Crystal	Space group	Functional	Remark	Result
CuNi$_{2}$Ti	P4/mmm	r2SCAN+rVV10	-	conventional cell volume (4 atoms) 47.52 Å³
Cu$_{4}$TlRbCl$_{4}$I$_{2}$	Pm	PET-MAD-S 1.6 (machine-learned potential)	-	unit cell volume (Z = 1) 319.4 Å³
ZnNiY$_{2}$	P4/mmm	WC	-	cell volume (Z = 1) 79.42 Å³; volume per atom 19.86 Å³
In$_{5}$FeY	P4/mmm	DFT-PBEsol	not the ground state	cell volume V 151.4 Å³; number of atoms in the cell 7
Ga$_{3}$Pd$_{2}$Ca	P6/mmm	PET-OMAD-S (machine-learned potential)	-	unit cell volume (6 atoms) 103.9 Å³
GaFe$_{14}$Mn	Pm$\bar{3}$m	DFT-r2SCAN	-	volume of the unit cell 192.2 Å³; number of atoms in the cell 16
HfZn$_{2}$O$_{4}$	Pbam	DFT-PBEsol	-	conventional cell volume (Z = 2) 162.9 Å³
Nb$_{4}$CN$_{3}$	P$\bar{3}$m1	DFT-PBEsol	-	unit-cell volume (8 atoms) 86.39 Å³
ScSnP2	R-3m	DFT-r2SCAN	-	volume of the conventional unit cell (hexagonal axes) 244.6 Å³; number of formula units Z 3
L12 PbPt$_{3}$	Pm$\bar{3}$m	DFT-PBEsol	-	cell volume V (Z = 1) 66.98 Å³
Sr2IrPdN2	Pmmm	r2SCAN+rVV10	-	cell volume V 111.1 Å³; number of atoms in the cell 6
Ba2LaInSe4	P2/m	r2SCAN+rVV10	-	unit cell volume (8 atoms) 264.8 Å³
Ca2MgO3	Immm	rigid-ion Morse (force field)	-	unit cell volume 148.0 Å³; number of atoms in the cell 12
CsGaO2	C2/m	DFT-PBEsol	-	unit cell volume (Z = 2) 116.2 Å³
CoMn$_{2}$O$_{6}$H	Pmn2$_{1}$	r2SCAN+U	-	volume of the conventional unit cell 166.6 Å³; number of atoms in the cell 20; volume per atom 8.330 Å³
Bi$_{4}$Mg$_{2}$CaSrCs$_{4}$	I$\bar{4}$2m	DFT-HSE06	-	volume of the conventional unit cell 1040 Å³; number of formula units Z 2; volume per atom 43.32 Å³